First-principles data

| Crystal | Space group | System | Functional | Remark | Result |
|---|---|---|---|---|---|
| Co<sub>4</sub>NiV | C2/m, no. 12 | - | DFT-r2SCAN | doubtful | E<sub>f</sub> -0.03 eV atom⁻¹ |
| single-layer HfS<sub>2</sub> supported on Au(111) | - | - | r2SCAN+rVV10 with HSE06 band edges | this method failed a lab check: a barrier's change between two contacts, against spectra | φ<sub>Bn</sub> 0.309 eV; φ<sub>Bp</sub> 1.744 eV |
| orthorhombic Sb<sub>2</sub>S<sub>3</sub>(100) deposited on rhombohedral Bi<sub>2</sub>GeTe<sub>4</sub>(0001) | - | - | r2SCAN+rVV10 with HSE06 band edges | - | valence band offset E<sub>v</sub>(Sb<sub>2</sub>S<sub>3</sub>) − E<sub>v</sub>(Bi<sub>2</sub>GeTe<sub>4</sub>) -0.534 eV |
| alpha-quartz silicon(IV) oxide | - | Zr<sub>Si</sub>-Ga<sub>Si</sub> pair | DFT-HSE06 | the host may rearrange around Ga_Si–Zr_Si(+1) | net spin magnetic moment m<sub>s</sub> at defect charge +1 2 Bohr magnetons |